Simulation summary

1. ordered Mg0.75Zn0.25Se (space group Pm-3m): PET-OMat-S (machine-learned potential) unit cell volume 164.6 Å³, number of atoms in the cell 8
2. CrTaO4 (chromium(III) tantalate) (space group P2_1/c): r²SCAN+U unit-cell volume 131.3 Å³, number of atoms in the cell 12
3. Ba1 O2 Sr1 (space group P4/mmm): revPBE volume of the conventional unit cell 81.63 Å³, number of formula units Z 1
4. Fe8 K2 O13 (space group R-3m): r²SCAN+U cell volume V (hexagonal axes, Z = 6) 1747 Å³
5. Ca6 Mg2 O1 (space group Fm-3m): MACE-MPA-0 (machine-learned potential) conventional cell volume (36 atoms) 1097 Å³
6. Cd4 Pb6 S5 Se4 Te1 (space group Pm): PBEsol unit cell volume 500.0 Å³, number of formula units Z 1
7. Bi2O2S (bismuth oxysulphide) (space group Pnnm): r²SCAN unit-cell volume 180.6 Å³, number of atoms in the cell 10
8. Mg4 O5 Zn1 (space group C2/m): r²SCAN unit cell volume 187.6 Å³, number of formula units Z 2
9. O4 Si1 Sn1 (space group P-3m1): r²SCAN conventional cell volume 261.0 Å³, number of formula units Z 2
10. As4 Hg1 Mg4 Zn1 (space group P3m1): LDA conventional cell volume 200.5 Å³, number of formula units Z 1
11. Al1 Ba2 Bi1 O6 (space group Fm-3m): r²SCAN conventional cell volume 537.7 Å³, number of atoms in the cell 40
12. Ta2Si (space group I4/mcm): r²SCAN+rVV10 volume of the conventional unit cell (12 atoms) 190.8 Å³
13. Ba2 Cu1 (space group P6_3/mmc): r²SCAN+rVV10 unit-cell volume (Z = 2) 270.6 Å³
14. ordered In0.5GaAl0.5O3 (space group R-3): MACE-MPA-0 (machine-learned potential) unit cell volume (hexagonal axes, 30 atoms) 324.4 Å³
15. Ge4Te5 (space group P-3m1): r²SCAN+rVV10 unit cell volume 244.5 Å³, number of formula units Z 1
16. Cd3 Cs2 S4 (space group Ibam): r²SCAN volume of the conventional unit cell 1093 Å³, number of atoms in the cell 36, volume per atom 30.37 Å³
17. Al1 In1 O7 Si2 (space group C2): r²SCAN volume of the conventional unit cell 234.6 Å³, number of atoms in the cell 22
18. F1 P1 Zn2 (space group P2_1): r²SCAN+rVV10 cell volume (Z = 2) 126.6 Å³
19. GaAl5P3As3 (space group P3m1): PBEsol conventional cell volume 258.9 Å³, number of formula units Z 1
20. NbRe2S4Se2 (space group P3m1): rev-vdW-DF2 unit cell volume (Z = 1) 179.6 Å³, volume per atom 19.96 Å³
21. orthorhombic calcium zirconium trioxide (space group Pnma): MACE-MPA-0 (machine-learned potential) unit-cell volume 267.2 Å³, number of formula units Z 4, volume per atom 13.36 Å³
22. Ge1 N2 Zr1 (space group R-3m): SevenNet-l3i5 (machine-learned potential) unit cell volume (hexagonal axes, Z = 3) 161.6 Å³
23. Y6AlGaC2 (space group Fm-3m): PBEsol cell volume 896.7 Å³, number of formula units Z 4
24. TaMo3 (space group Immm): HSE06 unit cell volume 255.4 Å³, number of formula units Z 4